First-principles data

[DFT-r2SCAN] Co2P [P4/nmm]: ΔHf = -0.4 eV per atom [measured: Co2P (Pnma): formation enthalpy -45 kcal/mol, or -0.65 eV/atom (298 K)]
[WC] Ca4Cl5F3 [P-43m, No. 215]: cell volume per atom = 21 A^3/atom